Computed values

[r2SCAN+rVV10] barium platinum selenide (Ba3PtSe) [P3m1, #156]: cell volume per atom = 41.4 Å³ per atom
[r2SCAN shifted to the HSE06 gap] strontium lutetium oxide [Cmcm, #63]: direct-transition absorption onset at α = 1 × 10⁴ cm⁻¹ = 5.29 eV, computed offset of the absorption onset above the band gap = 0.59 eV, direct-transition absorption onset at α = 10 × 10⁴ cm⁻¹ = 5.81 eV, optical absorption coefficient for vertical transitions at a wavelength of 589 nm = 0.00 per μm, ideal solar cell efficiency η (thickness L = 0.5 μm, direct absorption) = 0.0 %
[r²SCAN] ScIrAl5 intermetallic [P4/mmm, #123]: ω_p = 4.74 eV, r.m.s. Fermi speed = 7.32 ×10⁵ m/s, interconnect figure of merit ρλ = 16.5 ×10⁻¹⁶ Ω m², ω_p,min = 3.69 eV, max. plasma freq. = 5.19 eV, product of resistivity and electron mean free path along the most favourable axis = 14.0 ×10⁻¹⁶ Ω m²
[r²SCAN] LaPd4CuIn2 intermetallic [R-3m, #166]: DOS at the Fermi level = 0.46 per eV per atom
[r²SCAN] ScB3O6 [C2]: bulk modulus B_0 = 80 GPa
[r²SCAN] Sr3Mg3Ag8 [Immm]: DOS at the Fermi level = 0.38 per eV per atom
[r²SCAN] VFeRuPt [Pmmm]: stiffness matrix element C44 = 162 GPa, stiffness matrix element C55 = 162 GPa, stiffness matrix element C66 = 139 GPa
[r²SCAN] BiAuO3 [Pbcm]: number of electrons in occupied 2p states per O atom = 5.0, VBM-referenced center of mass of the occupied O 2p partial DOS = -3.78 eV
[r2SCAN with HSE06 band edges] P2Te2O9 [Cc], C on O's site, site 4a at 0.07 0.09 0.17 (remark: further charges may be stable): photoluminescence linewidth at room temperature for recombination of a conduction-band electron with the defect in charge state 0 = 0.71 eV
[r²SCAN] Zr4CoRh [I422]: stiffness matrix element C11 = 169 GPa, stiffness matrix element C12 = 146 GPa, stiffness matrix element C13 = 74.6 GPa, stiffness matrix element C33 = 158 GPa, stiffness matrix element C44 = 25.6 GPa, stiffness matrix element C66 = 31.5 GPa
[PET-OMat-S (machine-learned potential)] AuSbAs [P213], at 1 GPa: cell volume per atom = 23.0 Å³ per atom
[LDA] MgAg5Ga6 intermetallic [C2/m, #12]: computed band gap E_g = 0.00 eV
[TM] 2H-YCuO2 [P63/mmc]: computed band gap E_g = 2.65 eV; vs measured: YCuO2 (phase not stated): optical gap = 3.5 eV
[r2SCAN+D3(BJ)] phosphorus [R-3m, #166], initial space group R-3m: a-axis lattice constant = 3.354 Å, c-axis lattice parameter = 21.97 Å, crystallographic density D_x = 2.882 g/cc, mean nearest-neighbour distance = 2.253 Å, smallest separation between any phosphorus atom and another atom = 2.253 Å; vs measured: P (molecular P4): density = 1.82 g/cm³
[HSE06] thallium metaborate [P41, #76]: computed band gap E_g = 3.79 eV
[r²SCAN] WGe [P213]: formation energy of the most stable exchange antisite pair = 2.11 eV